Q: What does LDA give for cubic FeCoAl2 (space group Fm-3m) (10 GPa)?
A: The lowest Γ-point phonon frequency excluding acoustic modes (imaginary reported as negative) is 269.4 cm-1.

Task: estimate the PBEsol result for orthorhombic BaCd2S3 (space group Immm) (fixed BaSr2S3 cell).
Answer: lowest Γ-point phonon frequency excluding acoustic modes (imaginary reported as negative) -158.3 cm-1

Q: What does LDA give for tetragonal Bi2O2Se (space group I4/mmm) (biaxially strained by +3% in the (100) plane)?
A: The lowest Γ-point phonon frequency excluding acoustic modes (imaginary reported as negative) is -36.74 cm-1.

Task: estimate the r²SCAN result for MnP-type NiSi (space group Pnma) (+2% uniaxial strain along [100]).
Answer: lowest Γ-point phonon frequency excluding acoustic modes (imaginary reported as negative) 163.7 cm-1

Q: What does PBEsol give for brownmillerite Ba2In2O5 (uniaxial strain ε = +1.2% along [100])?
A: The lowest Γ-point phonon frequency excluding acoustic modes (imaginary reported as negative) is 78.10 cm-1.

Q: What does r²SCAN give for tetragonal OsAgO4 (space group I-4) (remark: doubtful: it relaxed to a cell whose proportions differ from the given one's by over 8%)?
A: The lowest Γ-point phonon frequency excluding acoustic modes (imaginary reported as negative) is 47.12 cm-1.

Q: What does PET-MAD-S 1.6 (machine-learned potential) give for orthorhombic ordered CdS0.25Te0.75 (space group Pmm2)?
A: The lowest Γ-point phonon frequency excluding acoustic modes (imaginary reported as negative) is 29.62 cm-1, the average κ_L at 300 K is 3.852 W m⁻¹ K⁻¹ and the κ_l,avg (300 K, no isotope scattering) is 3.898 W m⁻¹ K⁻¹.

Task: estimate the PET-OMAD-S (machine-learned potential) result for infinite-layer SrCuO2 (space group P4/mmm) (+1.6% biaxial strain in the (001) plane, other dimensions held).
Answer: lowest Γ-point phonon frequency excluding acoustic modes (imaginary reported as negative) 139.1 cm-1

Task: estimate the LDA result for V2Ga (space group Cmcm).
Answer: lowest Γ-point phonon frequency excluding acoustic modes (imaginary reported as negative) 163.5 cm-1

Task: estimate the r²SCAN result for trigonal CaTlO6I (space group P312).
Answer: lowest Γ-point phonon frequency excluding acoustic modes (imaginary reported as negative) 49.15 cm-1, average ε_∞ 3.679 and long-wavelength index of refraction (isotropic average) 1.918

Q: What does PBEsol give for trigonal CsKZrF6 (space group P312)?
A: The lowest Γ-point phonon frequency excluding acoustic modes (imaginary reported as negative) is 30.91 cm-1, the average ε_∞ is 1.944, the long-wavelength index of refraction (isotropic average) is 1.394 and the optical anisotropy Δn (n_e − n_o) is -0.023.

Q: What does r²SCAN give for triclinic CaMgTl2BrCl5 (space group P1) (4 GPa)?
A: The lowest Γ-point phonon frequency excluding acoustic modes (imaginary reported as negative) is 37.10 cm-1, the average ε_∞ is 3.708 and the long-wavelength index of refraction (isotropic average) is 1.926.